Simulation summary

zinc oxide (11$\bar{2}$0)/calcium cyanamide (01$\bar{1}$2) stack / r2SCAN+rVV10 / work of separation W$_{sep}$: 0.770 J/m2 / shortest interfacial contact distance: 2.06 Å / interface dipole potential: 0.851 eV
gold(111)/YGe(010) stack / r2SCAN+rVV10 / work of separation W$_{sep}$: 2.34 J/m2 / shortest interfacial contact distance: 2.67 Å / work function of Au minus that of YGe: 2.60 eV
rhodium(110)/titanium dioxide (101) [I4$_{1}$/amd] stack, lattice match 2 / r2SCAN+rVV10 (remark: this method failed a lab check: work of separation) / work of separation W$_{sep}$: 1.56 J/m2
YGa$_{2}$(10$\bar{1}$1)/tin dioxide (100) stack / r2SCAN+rVV10 (remark: this method failed a lab check: work of separation) / work of separation W$_{sep}$: 2.31 J/m2
P63/mmc MoTe2(0001) on R-3 CrGeTe3(0001) / r2SCAN+rVV10 / work of separation W$_{sep}$: 0.30 J/m2 / shortest interfacial contact distance: 3.90 Å / interface dipole potential: -0.06 eV
cubic lanthanum aluminate (100)/cubic zinc sulfide (100) stack, lattice match 2 / r2SCAN+rVV10 / work of separation W$_{sep}$: 1.30 J/m2 / shortest interfacial contact distance: 1.90 Å / interface dipole potential: -1.36 eV
tetrapalladium sulfide (100)/KErS$_{2}$(10$\bar{1}$4) stack / r2SCAN+rVV10 (remark: this method failed a lab check: work of separation) / work of separation W$_{sep}$: 1.36 J/m2
gold(111)/rhombohedral lanthanum aluminate (11$\bar{2}$0) stack / r2SCAN+rVV10 (remark: this method failed a lab check: work of separation) / work of separation W$_{sep}$: 0.815 J/m2
Pm-3m CuAu3(110) on R3m KNO3(11-20) / r2SCAN+rVV10 (remark: this method failed a lab check: work of separation) / work of separation W$_{sep}$: 0.42 J/m2
MgPdF$_{6}$(01$\bar{1}$2)/zinc oxide (10$\bar{1}$0) stack / r2SCAN+rVV10 / work of separation W$_{sep}$: 0.725 J/m2 / shortest interfacial contact distance: 1.98 Å / interface dipole potential: 1.26 eV
rhombohedral alumina(0001)/tin disulfide (0001) stack / r2SCAN+rVV10 / work of separation W$_{sep}$: 0.38 J/m2 / shortest interfacial contact distance: 2.68 Å / interface dipole potential: 0.54 eV
tantalum nitride (10$\bar{1}$0) [P$\bar{6}$m2]/SrSn$_{2}$As$_{2}$(0001) stack / r2SCAN+rVV10 / work of separation W$_{sep}$: 0.499 J/m2 / shortest interfacial contact distance: 2.51 Å / work function of TaN minus that of SrSn$_{2}$As$_{2}$: 1.65 eV
Ti$_{3}$Ge(110)/lanthanum oxyorthosilicate (100) stack / r2SCAN+rVV10 (remark: this method failed a lab check: work of separation) / work of separation W$_{sep}$: 1.57 J/m2
iron platinum (001)/zinc gallium selenide (001) stack, lattice match 3 / r2SCAN+rVV10 (remark: this method failed a lab check: work of separation) / work of separation W$_{sep}$: 2.66 J/m2
potassium(100)/lithium bromide (100) stack / r2SCAN+rVV10 (remark: this method failed a lab check: work of separation) / work of separation W$_{sep}$: 0.108 J/m2
P4mm PbTiO3(100) on R-3m Al4C3(0001) / r2SCAN+rVV10 / work of separation W$_{sep}$: 1.82 J/m2 / shortest interfacial contact distance: 1.88 Å / interface dipole potential: -0.128 eV